Calculated properties

Formula	Symmetry	Case	Theory	Calculated direct gap E_g,dir [eV]
orthorhombic BaCaMgTe3 (barium calcium magnesium telluride)	Cmcm	-1.5% (100) biaxial strain	DFT (r2SCAN)	1.944
orthorhombic H2HgNCl	Pmma	uniaxial ε_[010] = +1%, ε_⊥ = 0	evGW@r2SCAN	5.629
monoclinic Cs2BaZn2Se4 (cesium barium zinc selenide)	C2/m	-	DD-RSH-CAM	3.402
monoclinic Al2NaS3I	Cm	-	r2SCAN+D3(BJ)-ATM+SOC	2.948
Mg2SnSiN4	I-42m	-4.5% uniaxial strain along [100], other dimensions held	hybrid DFT (HSE06)	3.523
RuAsSe	P21	+3% biaxial strain in the (001) plane	B3LYP	2.256
rhombohedral TaCu3S3Te	R3m	-	DFT (LDA)	2.042
rhombohedral PtS2 (platinum sulfide)	R-3m	-1.2% (0001) biaxial strain	rev-vdW-DF2	0.899
tetragonal AgH4MoNS4	I-4	-	B1WC	2.557
CaO3	-	(010) film, about 9 Å thick	hybrid DFT (HSE06)	4.754
ZrTiHf2O8	Immm	-	evGW0@r2SCAN	4.978
rhombohedral TlO3Cl	R3m	(11-20) surface, film 11.9 angstroms in thickness	hybrid DFT (HSE06)	5.692
trigonal SnW2O8 (tin tungsten oxide)	P-3m1	-	r2SCAN+D3(BJ)	4.657
cubic NaCaAs (sodium calcium arsenide)	F-43m	-	MN15	3.297
GaB2N2P	I-4m2	-1.5% biaxial strain in the (110) plane	DD-r2SCANH	1.971
C19Cr2Fe3O19Sb2	P-1	-	r2SCAN+rVV10	1.869